Within HSE06, Al2Se3 (aluminum selenide) (Cm) is found to have a cell volume V of 253.9 Å³ and a number of atoms in the cell of 10.
V6C3N (R3) was studied in MACE-MPA-0 (machine-learned potential), where its cell volume V (hexagonal axes) equals 304.1 Å³ and its number of atoms in the cell equals 30.
Rb2TiF6 (P-3m1) was studied in PBEsol, where its cell volume V (Z = 1) equals 143.5 Å³.
InGaAlBiSb2 (P3m1) was studied in r2SCAN, where its cell volume V (6 atoms) equals 193.0 Å³.
RaHg2P2 (P-3m1) was studied in TM, where its cell volume V equals 130.8 Å³ and its number of formula units Z equals 1.
Sc2Ti2Ni7Pd5 (I-42m) was studied in PBEsol, where its cell volume V (Z = 2) equals 418.9 Å³.
Ga5Sb2As3 (I-4m2) was studied in PBEsol, where its cell volume V equals 498.6 Å³ and its number of formula units Z equals 2.
Within HISS, Sr2NbO4 (I4/mmm) is found to have a cell volume V (Z = 2) of 201.2 Å³.
HfVRhAl (F-43m) was studied in r2SCAN, where its cell volume V (16 atoms) equals 253.3 Å³.
Within PBEsol, PtGe3O8 (P-421m) is found to have a cell volume V (Z = 2) of 234.7 Å³ and a volume per atom of 9.780 Å³.
Within HSE06, beta-NaFeO2-type lithium thiogallate is found to have a cell volume V (Z = 4) of 322.2 Å³.
D019 Fe3Ga was studied in CHGNet 0.3.0 (machine-learned potential), where its cell volume V (Z = 2) equals 96.65 Å³.